First-principles data

[PBEsol] K2PtCl4 in #123: formation energy = -1.4 eV/atom; vs experiment: formation enthalpy -1054.4 kJ/mol (298 K)
[r2SCAN] ordered KTa0.5Nb0.5O3 in #44 (remark: doubtful): hole mass (harmonic mean over directions) = 1.488 m_e
[r2SCAN] Ba4Pt3O9 in #1: bulk modulus = 101 GPa
[r2SCAN] CaPd3Ti4O12 in #204: theoretical band gap = 0.8 eV
[r²SCAN+rVV10] Ca2SnS4 in Pnma: mean phonon frequency (Ca) = 177 cm-1, mean phonon frequency (Sn) = 148 cm-1, mean phonon frequency (S) = 226 cm-1
[r²SCAN+rVV10] Sr3AgGa in #63: layer spacing in the crystal = 10.98 Å, shortest contact between layers = 4.40 Å
[r2SCAN] SrGa3Al4 in #123: resistivity times mean free path along worst axis = 67.3 ×10⁻¹⁶ Ω m²
[r²SCAN+rVV10 shifted to the HSE06 gap] Fr2LiGdI6 in #225: onset of direct absorption at 10 per μm = 4.85 eV, direct absorption at 589 nm = 0.00 per μm, efficiency of an ideal solar cell 0.5 μm thick by direct absorption = 0.1 %
[r²SCAN+rVV10] GdCl2 in R3m: theoretical least direct gap = 1.44 eV
[r2SCAN] CoNiPt2 in P4/mmm: reflectance (450 nm) = 63 %, reflectance (550 nm) = 65 %, reflectance (633 nm) = 63 %, reflectance (650 nm) = 63 %
[r2SCAN] η-Mn3N2, +3% biaxial strain in the (001) plane, other dimensions held: net magnetic moment = 0.0 μB/atom
[r2SCAN] LiPaTa2O8 in C2/m: nearest neighbours (Ta–O) = 1.91 Å, nearest neighbours (Pa–O) = 2.12 Å, nearest neighbours (Li–O) = 2.13 Å
[r2SCAN] LaAu6Zn6 in #71: mean Bader basin volume (La) = 19.8 Å³, mean Bader basin volume (Au) = 21.5 Å³, mean Bader basin volume (Zn) = 12.4 Å³
[r²SCAN+rVV10] PtC10N2H8Br2Cl2 in #2: nearest neighbours (H–C) = 1.08 Å, nearest neighbours (N–C) = 1.35 Å, nearest neighbours (C–C) = 1.38 Å, nearest neighbours (C–Br) = 1.89 Å, nearest neighbours (N–Pt) = 2.01 Å, nearest neighbours (Pt–Cl) = 2.31 Å
[r²SCAN+rVV10] Pb2SbBr in #166, Sb-121 Mossbauer data: isomer shift against InSb (Sb) = 0.25 mm/s, quadrupole coupling (Sb) = 2.01 mm/s, field gradient Vzz (Sb) = -4.58 ×10²¹ V/m², field gradient's asymmetry (Sb) = 0.00
[r2SCAN] CoS2 in #58: unscreened plasma energy of free electrons = 3.28 eV, least unscreened plasma energy over polarisations = 3.03 eV, lowest plasmon = 21.94 eV, sunlight absorbed by an opaque piece = 61 %, daylight through a 10 nm film = 38 %, width of hyperbolic range = 0.00 eV
[RPBE] RbFeMo2O8 in #164 (remark: the highest of several in any direction): LO phonon at Γ = 918 cm⁻¹
[r2SCAN] LaPtGe in #109: interband ε2 (3 eV) = 12, interband ε2 (5 eV) = 9.3
[r²SCAN+SOC] rock-salt ZrC in Fm-3m, holes (remark: The undoped crystal's own electrons and holes change the coefficient by 10 μV/K or more up to 10²¹ per cm³ at 300 K, up to 10²¹ at 600 K and up to 10²¹ at 900 K, and the second set's often at heavier doping and lower temperature too. Those values, of which some even have their sign reversed, hang on the overlap, and on giving electrons and holes the same relaxation time. r2SCAN can close a real gap. HSE06 gives these bands no gap): Seebeck coefficient at 300 K (doping 1e+18 per cm³) = -10 μV/K, Seebeck coefficient at 300 K (doping 1e+19 per cm³) = -9 μV/K, Seebeck coefficient at 300 K (doping 1e+20 per cm³) = -9 μV/K, Seebeck coefficient at 300 K (doping 1e+21 per cm³) = 1 μV/K
[r2SCAN] CaAg3Zn in #107: shear modulus = 12.3 GPa, Young's modulus = 34.6 GPa, Poisson ratio = 0.41, density = 6.85 g/cm³, hydrostatic bulk modulus = 63.1 GPa, universal anisotropy index = 6.2
[HSE06] Ca3SnO in #194: theoretical least direct gap = 1.04 eV, density = 3.67 g/cm³
[r2SCAN] Sm2OS2 in #14: electron Frohlich coupling = 2.85, electron polaron binding = 129 meV, hole Frohlich coupling = 2.06, hole polaron binding = 93 meV, mean longitudinal polar phonon = 44 meV
[PET-MAD-S 1.6 (machine-learned potential)] hexagonal ZnTe in #186: mean lattice thermal conductivity at 300 K = 24.47 W/(m K), lattice thermal conductivity across the c axis at 300 K = 24.47 W/(m K), lattice thermal conductivity along the c axis at 300 K = 24.48 W/(m K), mean lattice thermal conductivity at 300 K with a single isotope of each element = 25.62 W/(m K); vs experiment: ZnTe (F-43m): thermal conductivity 18 W/(m K) (300 K, lattice part); ZnTe (cubic, F-43m): thermal conductivity 0.18 W/(cm K) (300 K)
[r2SCAN] VMnNi6 in #123: bulk modulus = 208 GPa
[r2SCAN] Hf3V4N7 in #12, on the lattice of Hf3Nb4N7: mean distance to the nearest neighbour = 2.089 Å, mean distance from the V site to its 6 nearest neighbours = 2.263 Å
[HSE06+D3(BJ)] 2H-NbSe2 in P63/mmc, +3% shear strain between [1-100] and [0001]: lowest optical phonon at the zone centre (negative if imaginary) = 20.84 cm⁻¹
[r²SCAN with HSE06 band edges] La2Zr2O7 pyrochlore, Hf replacing La (HfLa) (remark: further charges may be stable): zero phonon line (hole capture at charge -3) = 4.41 eV, relaxation energy (hole capture at charge -3) = 0.86 eV, mean phonon energy (hole capture at charge -3) = 39 meV, lower bound on the Huang Rhys factor (hole capture at charge -3) = 21.9, emission peak if radiative (hole capture at charge -3) = 3.55 eV
[HSE06] CrIrSbO6 in #102: theoretical least direct gap = 1.70 eV
[r²SCAN+rVV10] KLiMgBr4 in #11: quadrupole coupling size (Li) = 0.058 MHz, highest NQR line (Li) = 0.029 MHz, field gradient Vzz (Mg) = -1.28 ×10²¹ V/m², field gradient's asymmetry (Mg) = 0.31, quadrupole coupling size (Mg) = 6.17 MHz, highest NQR line (Mg) = 1.82 MHz
[r2SCAN] CdIn2S4 in #227, at 600 K: cubic forces at classical thermal displacements percent of harmonic = 27, four phonon percent of heat carrying phonons scattering = 16, tunnelling percent of conductivity = 12
[r²SCAN+U and HSE06] Mg3VO4 in #13: strongest infrared line = 411 cm-1, strongest infrared line's intensity = 1067 km/mol, total infrared intensity = 4654 km/mol, highest polar longitudinal frequency = 705 cm-1
[MACE-MPA-0 (machine-learned potential)] Mg4HgSeTe4 in I-4: lowest optical phonon at the zone centre (negative if imaginary) = 38.61 cm⁻¹